Calculated properties

* Ge3Pb8C (P3m1): DFT (PBEsol) unit cell volume 389.3 Å³, number of formula units Z 1
* Cs<sub>5</sub>AgI<sub>4</sub> (I4/mmm, no. 139): r²SCAN+rVV10 unit cell volume 1117 Å³, number of formula units Z 2
* Cd<sub>2</sub>Mg<sub>2</sub>S<sub>3</sub>Te (Pmmm, no. 47): DFT (PBEsol) cell volume (8 atoms) 166.5 Å³
* AgFeSb (P4/nmm, no. 129): PET-OMat-S (machine-learned potential) cell volume 111.7 Å³, number of atoms in the cell 6